We ran DFT-r2SCAN on Sc2Ge2Se5 (Cm) (remark: doubtful) and found that its mean electron effective mass is 0.95 m_e.
When Si2SeS (P1) is calculated with DFT (LDA) (remark: doubtful: the gap is so narrow that the bands may be inverted), the mean electron effective mass is 0.33 m_e.
We ran DFT (LDA) on Cd₅S₆SeZn₂ (R3m, rhombohedral) and found that its mean electron effective mass is 0.12 m_e.
We ran LAK on B₃In₂N₅ (I4̄m2, tetragonal) (at p = 2 GPa) and found that its mean electron effective mass is 0.25 m_e.
We ran DFT (LDA) on Mg₂P₂Sr (I4/mmm, tetragonal) and found that its mean electron effective mass is 0.28 m_e.
We ran N12 on RhGaBr6 (C2) (remark: doubtful) and found that its mean electron effective mass is 3.36 m_e.
We ran rVV10 on C₂H₈ClN₅O (P1̄, triclinic) (-4.5% strain along the [001] axis, no transverse cell relaxation) (remark: doubtful) and found that its mean electron effective mass is 3.87 m_e.
We ran r2SCAN+rVV10 on C₂₀H₁₀ClFN₂O (P1̄, triclinic) and found that its mean electron effective mass is 8.20 m_e.